First-principles data

At the r2SCAN meta-GGA level, CoRhAg14 [Cmmm] shows a magnetic moment of 0.13 μB/atom.